Computed values

Within rVV10, Ba2YInSe5 (#36) is found to have a cell volume (36 atoms) of 1106 Å³. Within r2SCAN+rVV10, CaLa3Y3Se8 (#166) is found to have a cell volume (hexagonal axes) of 1225 Å³ and a number of atoms in the cell of 45. VSn2 (#70) was studied in BEEF-vdW, where its cell volume equals 994.6 Å³ and its number of atoms in the cell equals 48. Ru5ZnAl7 (#65) was studied in DFT (r2SCAN), where its cell volume equals 703.6 Å³, its number of atoms in the cell equals 52 and its volume per atom equals 13.53 Å³. Within r2SCAN+rVV10, AgCuReCl6 (#146) is found to have a cell volume (hexagonal axes, 27 atoms) of 592.1 Å³. Within DFT (r2SCAN), Ag2TaNbO6 (#5) is found to have a cell volume (20 atoms) of 318.1 Å³. Within DFT (PBEsol), Pd2HgCu3 (P4/mmm) is found to have a cell volume (6 atoms) of 82.94 Å³ and a volume per atom of 13.82 Å³. Within DFT (r2SCAN), FrK2AgAu2Bi2 (#12) is found to have a cell volume of 543.7 Å³ and a number of formula units Z of 2. LiNbO3-type LiTaO3 was studied in MACE-MPA-0 (machine-learned potential), where its cell volume (hexagonal axes) equals 326.0 Å³ and its number of atoms in the cell equals 30. Within MACE-MPA-0 (machine-learned potential), Mo2AsP (#31) is found to have a cell volume of 122.9 Å³ and a number of formula units Z of 2. LaMn4Sb12 (#204) was studied in DFT (r2SCAN), where its cell volume equals 876.5 Å³ and its number of atoms in the cell equals 34. TiZrW2C4 (#10) was studied in HISS, where its cell volume equals 84.73 Å³, its number of formula units Z equals 1 and its volume per atom equals 10.59 Å³. K2NaCuCl6 (#14) was studied in r2SCAN+rVV10, where its cell volume equals 484.2 Å³, its number of atoms in the cell equals 20 and its volume per atom equals 24.21 Å³. Within r2SCAN+rVV10, In3Ga4AlSe12S8 (#1) is found to have a cell volume of 689.4 Å³ and a number of atoms in the cell of 28. Within DFT (r2SCAN), BaIn2H2 (P-3m1) is found to have a cell volume (5 atoms) of 106.8 Å³. BaPbSn2O6 (Amm2) was studied in DFT (r2SCAN), where its cell volume equals 278.4 Å³ and its number of formula units Z equals 2. TaTiMoRh (P4mm) was studied in HSEsol, where its cell volume (4 atoms) equals 61.17 Å³ and its volume per atom equals 15.29 Å³. VCoSi (F-43m) was studied in DFT (PBEsol), where its cell volume equals 153.9 Å³, its number of atoms in the cell equals 12 and its volume per atom equals 12.82 Å³. Within PET-OMat-S (machine-learned potential), CePt (#221) is found to have a cell volume (2 atoms) of 45.62 Å³. Within DFT-LDA, LaAgGa3 (I-4m2) is found to have a cell volume (Z = 2) of 192.3 Å³. AlGa3Sb4 (#215) was studied in DFT (PBE), where its cell volume equals 240.4 Å³, its number of formula units Z equals 1 and its volume per atom equals 30.05 Å³. HgZnTe2 (#186) was studied in r2SCAN+SOC, where its cell volume equals 253.9 Å³, its number of formula units Z equals 2 and its volume per atom equals 31.74 Å³. PbCdTe2 (R-3m) was studied in DFT-LDA, where its cell volume (hexagonal axes, 12 atoms) equals 349.3 Å³. Within optB88-vdW, CdTe (#62) is found to have a cell volume of 273.3 Å³ and a number of atoms in the cell of 8. K2AgInP2 (#72) was studied in r2SCAN+rVV10, where its cell volume equals 598.1 Å³, its number of formula units Z equals 4 and its volume per atom equals 24.92 Å³. alpha-Na3AlF6 was studied in DFT (r2SCAN), where its cell volume (20 atoms) equals 232.6 Å³. Rb3Cu4Se8 (#83) was studied in DFT (r2SCAN), where its cell volume (Z = 1) equals 447.3 Å³. Within rVV10, Sn2MoS2Se4 (#164) (remark: doubtful: two programs disagree under rVV10) is found to have a cell volume of 221.9 Å³ and a number of formula units Z of 1. Within AM05, body-centered cubic K is found to have a cell volume of 127.5 Å³, a number of atoms in the cell of 2 and a volume per atom of 63.76 Å³. Within PET-MAD-S 1.6 (machine-learned potential), K8NaLi3Sb4 (#44) is found to have a cell volume of 1130 Å³ and a number of atoms in the cell of 32. Within PET-MAD-S 1.6 (machine-learned potential), Mg6Pd2Cu (#164) is found to have a cell volume of 156.7 Å³ and a number of atoms in the cell of 9. W2FeB2 (#127) was studied in DFT-LDA, where its cell volume equals 100.4 Å³, its number of atoms in the cell equals 10 and its volume per atom equals 10.04 Å³.